Simulation summary

| Compound | Space group | Method | Result |
|---|---|---|---|
| PtHg4Cu3 | Pmmm | HSE | electronic density of states near the Fermi level (within about 0.2 eV) 0.253 states/eV per atom |
| Y5GaS5 | C2/m | r²SCAN | ρλ along the worst axis 146 ×10⁻¹⁶ Ω m² |
| Tl3BeCl5 | I4/mcm | HSE | theoretical min. direct gap 4.52 eV; theoretical band gap with SOC 4.17 eV; theoretical minimum direct band gap with spin-orbit coupling 4.26 eV |
| SrCaGa | Pnma | r²SCAN | closest Sr–Ga contact distance 3.42 angstrom |
| CuSbAsO6 | C2/c | HSE | theoretical min. direct gap 3.69 eV; theoretical band gap with SOC 3.59 eV |
| TiNbWAl | P4mm | r²SCAN | closest Ti–W contact distance 2.74 angstrom; closest Nb–W contact distance 2.76 angstrom; closest Ti–Al contact distance 2.80 angstrom |
| La6AgSi2 | Immm | r²SCAN | average Bader volume per La atom 30.3 Å^3; average Bader volume per Ag atom 37.9 Å^3; average Bader volume per Si atom 29.6 Å^3 |
| Sc4AuAsTe2 | P2/m | r²SCAN | Fermi-level DOS projected onto Sc 3d orbitals (per eV per Sc atom) 1.00; Fermi-level DOS projected onto Au 5d orbitals (per eV per Au atom) 0.057; Fermi-level DOS projected onto As 4s orbitals (per eV per As atom) 0.004; Fermi-level DOS projected onto As 4p orbitals (per eV per As atom) 0.059; Fermi-level DOS projected onto Te 5s orbitals (per eV per Te atom) 0.007; Fermi-level DOS projected onto Te 5p orbitals (per eV per Te atom) 0.099 |